DFT results

full-Heusler Ru$_{2}$VGe; LAK (remark: in its own antiferromagnetic order); total spin moment per formula unit 0.00 μB
Ta$_{6}$AlSb in Pm$\bar{3}$, No. 200; r²SCAN; net magnetic moment 0.00 μB per formula unit
Sc$_{2}$V$_{3}$BiO$_{9}$ in Cmc2$_{1}$, No. 36; r²SCAN; net moment 0.00 μB/formula unit
Pt$_{2}$FePd$_{5}$ in I4/mmm, No. 139; GGA-PBEsol (remark: another spin order may be lower); magnetic moment 5.04 μB per formula unit
TiS$_{2}$ in P$\bar{3}$m1, No. 164; HSE06+D3; total magnetic moment per formula unit 0.00 μB
Gd$_{6}$PuO$_{12}$ in R$\bar{3}$, No. 148; r²SCAN; magnetic moment per formula unit 0.00 μB
Ta$_{6}$AsSe in P2$_{1}$/m, No. 11; r²SCAN; net magnetic moment 0.00 μB/formula unit
Sr$_{4}$SnSi in R$\bar{3}$m, No. 166; HSE06; magnetic moment 0.00 μB/formula unit
ZrPt$_{6}$Sn in Fm$\bar{3}$m, No. 225; r²SCAN; magnetic moment 0.00 μB per formula unit
Mg5Si3 in I4/mcm; GGA-PBEsol; magnetic moment 0.00 μB/formula unit
SrAl$_{2}$Ge$_{2}$ in P$\bar{3}$m1, No. 164; r²SCAN+rVV10; magnetic moment 0.00 μB per formula unit
monoclinic CoV$_{2}$O$_{6}$; r²SCAN+U+rVV10; magnetic moment per formula unit 0.00 μB
FeCo5Al3Si3 in Imm2; TM (remark: another spin order may be lower); total magnetic moment per formula unit 2.49 μB
Co4NiCu in P-6; r²SCAN+SOC; total magnetic moment per formula unit 7.93 μB
Zr$_{2}$GeSi$_{3}$ in C222$_{1}$, No. 20; r²SCAN; total spin moment 0.00 μB per formula unit
Ti$_{2}$ONF$_{2}$ in P4/mmm, No. 123; r²SCAN; magnetic moment 0.00 μB per formula unit
PdIrTeO6 in P-31c; r²SCAN; magnetic moment 1.00 μB per formula unit
Na$_{2}$Ti$_{2}$O$_{5}$ in C2/m, No. 12; r²SCAN; net moment 0.00 μB/formula unit
CsLuSnS$_{4}$ in C2/m, No. 12; r²SCAN+rVV10; magnetic moment 0.00 μB per formula unit
AlTi$_{4}$N$_{3}$ MAX phase; r²SCAN; net magnetic moment 0.00 μB per formula unit
LuScSi in I4/mmm, No. 139; r²SCAN; net magnetic moment 0.67 μB per formula unit
Ca$_{2}$ZrO$_{4}$ in P4$_{1}$22, No. 91; r²SCAN; magnetic moment 0.00 μB/formula unit
Li12Pa3WSe16 in P1; r²SCAN (remark: the magnetic order is undecided); magnetic moment 1.00 μB per formula unit
HfTiNb$_{2}$O$_{8}$ in C222, No. 21; r²SCAN (remark: another spin order may be lower); total magnetic moment per formula unit 1.15 μB
Mg3Sc6Zr2Te14Se2 in R3m; r²SCAN+rVV10; net moment 0.00 μB/formula unit
MnCuP in P4/nmm, No. 129; r²SCAN+rVV10; magnetic moment 0.00 μB/formula unit
FeCoPt$_{2}$ in Fm$\bar{3}$m, No. 225; GGA-PBEsol (remark: not the ground state); net magnetic moment 5.61 μB/formula unit
BiClF$_{2}$ in P2$_{1}$/m, No. 11; r²SCAN+rVV10; magnetic moment 0.00 μB/formula unit
BiScS3 in Pnma; r²SCAN; net magnetic moment 0.00 μB/formula unit
LiIr$_{2}$Te$_{4}$ in R$\bar{3}$m, No. 166; r²SCAN+rVV10; net magnetic moment 0.00 μB per formula unit
SrCoF$_{6}$ in C2/m, No. 12; r²SCAN+U; total spin moment 0.00 μB/formula unit
RhPt$_{3}$Zn$_{4}$ in I4/mmm, No. 139; r²SCAN; magnetic moment 0.00 μB per formula unit